Simulation summary

## FeCu6GeSe8 [F-43m, cubic]
r2SCAN results
electrons per atom (filled shells, Cu 3d): 9.6
band centre from the Fermi level (filled shells, Cu 3d): -2.28 eV
electrons per atom (filled shells, Fe 3d): 6.3
band centre from the Fermi level (filled shells, Fe 3d): -3.79 eV
electrons per atom (filled shells, Ge 4s): 1.4
band centre from the Fermi level (filled shells, Ge 4s): -9.77 eV

## Ba5GeBr5 [C2/m, monoclinic]
r2SCAN+rVV10 results
electrons per atom (filled shells, Ba 5p): 5.9
band centre from the Fermi level (filled shells, Ba 5p): -14.99 eV
electrons per atom (filled shells, Ge 4s): 1.7
band centre from the Fermi level (filled shells, Ge 4s): -7.51 eV
electrons per atom (filled shells, Ge 4p): 4.5
band centre from the Fermi level (filled shells, Ge 4p): -1.31 eV

## Ti2MoPd [Fm-3m]
r2SCAN results
electrons per atom (filled shells, Ti 3d): 2.8
band centre from the Fermi level (filled shells, Ti 3d): -1.96 eV
electrons per atom (filled shells, Mo 4d): 5.7
band centre from the Fermi level (filled shells, Mo 4d): -1.71 eV
electrons per atom (filled shells, Pd 4d): 9.1
band centre from the Fermi level (filled shells, Pd 4d): -4.31 eV

## V3NbC2P2 [P3m1, trigonal]
r2SCAN results
electrons per atom (filled shells, Nb 4d): 4.2
electrons per atom (filled shells, V 3d): 3.9
band centre from the Fermi level (filled shells, V 3d): -3.14 eV
electrons per atom (filled shells, C 2p): 3.3
band centre from the Fermi level (filled shells, C 2p): -4.66 eV
electrons per atom (filled shells, P 3p): 3.6

## SnS [Cmc2_1, orthorhombic]
r2SCAN+rVV10 results
electrons per atom (filled shells, Sn 5s): 1.8
band centre from the valence band top (filled shells, Sn 5s): -5.58 eV
electrons per atom (filled shells, Sn 5p): 1.8
electrons per atom (filled shells, S 3p): 4.6
band centre from the valence band top (filled shells, S 3p): -3.08 eV

## SnHgCu2Se3S [Cm, monoclinic]
r2SCAN results
electrons per atom (filled shells, Sn 5p): 2.0
electrons per atom (filled shells, Se 4p): 4.7
band centre from the Fermi level (filled shells, Se 4p): -3.63 eV
electrons per atom (filled shells, S 3p): 4.8
band centre from the Fermi level (filled shells, S 3p): -4.13 eV

## Mn3Al4Si2 [C2]
r2SCAN results
electrons per atom (filled shells, Mn 3d): 6.0
band centre from the Fermi level (filled shells, Mn 3d): -1.90 eV
electrons per atom (filled shells, Al 3p): 2.3
band centre from the Fermi level (filled shells, Al 3p): -4.24 eV
electrons per atom (filled shells, Si 3p): 2.8
band centre from the Fermi level (filled shells, Si 3p): -4.38 eV

## MgLi2N2H2 [Pbcn, orthorhombic]
r2SCAN results
electrons per atom (filled shells, N 2p): 4.8
band centre from the valence band top (filled shells, N 2p): -2.00 eV
electrons per atom (filled shells, H 1s): 0.3
band centre from the valence band top (filled shells, H 1s): -4.74 eV

## AlZn2NiLa [Imm2, orthorhombic]
r2SCAN results
electrons per atom (filled shells, La 5d): 2.5
band centre from the Fermi level (filled shells, La 5d): -2.20 eV
electrons per atom (filled shells, La 4f): 0.2
band centre from the Fermi level (filled shells, La 4f): -1.43 eV
electrons per atom (filled shells, Ni 3d): 8.9
band centre from the Fermi level (filled shells, Ni 3d): -1.76 eV

## AuPtPdV [P4mm, tetragonal]
r2SCAN results
electrons per atom (filled shells, Au 5d): 9.7
band centre from the Fermi level (filled shells, Au 5d): -4.26 eV

## GaCd2Pt3 [R-3m, rhombohedral]
r2SCAN results
electrons per atom (filled shells, Ga 4p): 2.4
band centre from the Fermi level (filled shells, Ga 4p): -4.41 eV

## TaMn2Na3Se6 [C2/m, monoclinic]
r2SCAN results
electrons per atom (filled shells, Mn 3d): 5.3
band centre from the valence band top (filled shells, Mn 3d): -2.93 eV
electrons per atom (filled shells, Ta 5d): 3.4
electrons per atom (filled shells, Se 4p): 4.9
band centre from the valence band top (filled shells, Se 4p): -2.78 eV

## MnHoO3 [P6_3cm, hexagonal]
r2SCAN+U results
electrons per atom (filled shells, Ho 5d): 1.2
band centre from the valence band top (filled shells, Ho 5d): -3.31 eV
electrons per atom (filled shells, Mn 3d): 4.9
band centre from the valence band top (filled shells, Mn 3d): -3.16 eV
electrons per atom (filled shells, O 2p): 5.0
band centre from the valence band top (filled shells, O 2p): -2.72 eV

## Pd2Ni2Ti2HfAs4 [Pm, monoclinic]
r2SCAN results
electrons per atom (filled shells, Hf 5d): 3.2
band centre from the Fermi level (filled shells, Hf 5d): -3.28 eV
electrons per atom (filled shells, Ti 3d): 2.9
band centre from the Fermi level (filled shells, Ti 3d): -2.26 eV
electrons per atom (filled shells, Ni 3d): 8.9
band centre from the Fermi level (filled shells, Ni 3d): -2.29 eV

## CrAgF7 [Pnma, orthorhombic]
r2SCAN results
electrons per atom (filled shells, Ag 4d): 9.3
band centre from the valence band top (filled shells, Ag 4d): -2.00 eV
electrons per atom (filled shells, Cr 3d): 3.6
band centre from the valence band top (filled shells, Cr 3d): -4.61 eV
electrons per atom (filled shells, F 2p): 5.5
band centre from the valence band top (filled shells, F 2p): -3.28 eV

## In3Ag4Ca2 [P-3m1, trigonal]
r2SCAN results
electrons per atom (filled shells, Ag 4d): 9.8
band centre from the Fermi level (filled shells, Ag 4d): -5.09 eV
electrons per atom (filled shells, In 5s): 1.4
band centre from the Fermi level (filled shells, In 5s): -5.53 eV
electrons per atom (filled shells, In 5p): 2.7
band centre from the Fermi level (filled shells, In 5p): -2.49 eV

## Rb2BiCo3F12 [C2/m]
r2SCAN+U results
electrons per atom (filled shells, Co 3d): 7.0
band centre from the valence band top (filled shells, Co 3d): -3.34 eV
electrons per atom (filled shells, F 2p): 5.7
band centre from the valence band top (filled shells, F 2p): -4.10 eV

## Tl2CdBr3F [Immm]
r2SCAN+rVV10 results
electrons per atom (filled shells, Br 4p): 5.5
band centre from the valence band top (filled shells, Br 4p): -1.74 eV
electrons per atom (filled shells, F 2p): 5.8
band centre from the valence band top (filled shells, F 2p): -3.04 eV

## ZrPd5Sb [P4/mmm]
r2SCAN results
electrons per atom (filled shells, Sb 5p): 3.4
band centre from the Fermi level (filled shells, Sb 5p): -4.21 eV

## ordered ZnTe0.2Se0.8 [I-4m2, tetragonal]
r2SCAN results
electrons per atom (filled shells, Se 4p): 5.2
band centre from the valence band top (filled shells, Se 4p): -2.76 eV

## Gd3Pt5 [P-62m]
r2SCAN results
electrons per atom (filled shells, Gd 5d): 2.0
band centre from the Fermi level (filled shells, Gd 5d): -3.36 eV
electrons per atom (filled shells, Gd 4f): 7.1
band centre from the Fermi level (filled shells, Gd 4f): -5.22 eV
electrons per atom (filled shells, Pt 5d): 9.0
band centre from the Fermi level (filled shells, Pt 5d): -3.37 eV

## Cd2Rb2TeSe2 [C2/m, monoclinic]
r2SCAN+rVV10 results
electrons per atom (filled shells, Te 5p): 5.3
band centre from the valence band top (filled shells, Te 5p): -1.59 eV
electrons per atom (filled shells, Se 4p): 5.2
band centre from the valence band top (filled shells, Se 4p): -2.69 eV

## C3H9N9O [P2_1, monoclinic]
r2SCAN+rVV10 results
electrons per atom (filled shells, C 2p): 1.8
band centre from the valence band top (filled shells, C 2p): -6.84 eV
electrons per atom (filled shells, H 1s): 0.5
band centre from the valence band top (filled shells, H 1s): -8.06 eV
electrons per atom (filled shells, O 2p): 4.7
band centre from the valence band top (filled shells, O 2p): -3.54 eV

## Sn4Cu4Nd3 [Immm, orthorhombic]
r2SCAN results
electrons per atom (filled shells, Nd 5d): 2.3
band centre from the Fermi level (filled shells, Nd 5d): -2.18 eV
electrons per atom (filled shells, Cu 3d): 9.7
band centre from the Fermi level (filled shells, Cu 3d): -2.93 eV
electrons per atom (filled shells, Sn 5s): 1.4
band centre from the Fermi level (filled shells, Sn 5s): -7.62 eV

## U2(C2O4)F6·2H2O [C2/c, monoclinic]
r2SCAN+U results
electrons per atom (filled shells, U 6d): 1.2
band centre from the valence band top (filled shells, U 6d): -5.46 eV
electrons per atom (filled shells, U 5f): 2.5
band centre from the valence band top (filled shells, U 5f): -0.85 eV
electrons per atom (filled shells, H 1s): 0.3
band centre from the valence band top (filled shells, H 1s): -7.78 eV

## Co4Sr3Ge4 [I-43m, cubic]
r2SCAN results
electrons per atom (filled shells, Co 3d): 7.9
band centre from the Fermi level (filled shells, Co 3d): -1.88 eV
electrons per atom (filled shells, Ge 4s): 1.6
band centre from the Fermi level (filled shells, Ge 4s): -8.71 eV
electrons per atom (filled shells, Ge 4p): 3.5
band centre from the Fermi level (filled shells, Ge 4p): -2.61 eV

## C19H31ClN2O [P1, triclinic]
r2SCAN+rVV10 results
electrons per atom (filled shells, C 2p): 2.9
band centre from the valence band top (filled shells, C 2p): -4.34 eV
electrons per atom (filled shells, H 1s): 0.7
band centre from the valence band top (filled shells, H 1s): -4.77 eV
electrons per atom (filled shells, O 2p): 4.7
band centre from the valence band top (filled shells, O 2p): -2.32 eV

## GaZn2Sc [Cmcm, orthorhombic]
r2SCAN results
electrons per atom (filled shells, Ga 4p): 3.3
band centre from the Fermi level (filled shells, Ga 4p): -2.96 eV

## InAgRhMg [F-43m, cubic]
r2SCAN results
electrons per atom (filled shells, In 5p): 2.7
band centre from the Fermi level (filled shells, In 5p): -3.35 eV

## Li4GeV2SiO10 [P-4m2, tetragonal]
r2SCAN+U results
electrons per atom (filled shells, Ge 4s): 0.5
band centre from the valence band top (filled shells, Ge 4s): -8.47 eV
electrons per atom (filled shells, Ge 4p): 1.0
band centre from the valence band top (filled shells, Ge 4p): -5.56 eV
electrons per atom (filled shells, V 3d): 3.0
band centre from the valence band top (filled shells, V 3d): -3.56 eV

## C9H8O4S [P-1, triclinic]
r2SCAN+rVV10 results
electrons per atom (filled shells, S 3p): 3.8
band centre from the valence band top (filled shells, S 3p): -2.96 eV

## CoH10P4O16 [P-1, triclinic]
r2SCAN+U+rVV10 results
electrons per atom (filled shells, Co 3d): 7.2
band centre from the valence band top (filled shells, Co 3d): -2.09 eV
electrons per atom (filled shells, H 1s): 0.4
band centre from the valence band top (filled shells, H 1s): -8.41 eV
electrons per atom (filled shells, P 3p): 1.1
band centre from the valence band top (filled shells, P 3p): -6.44 eV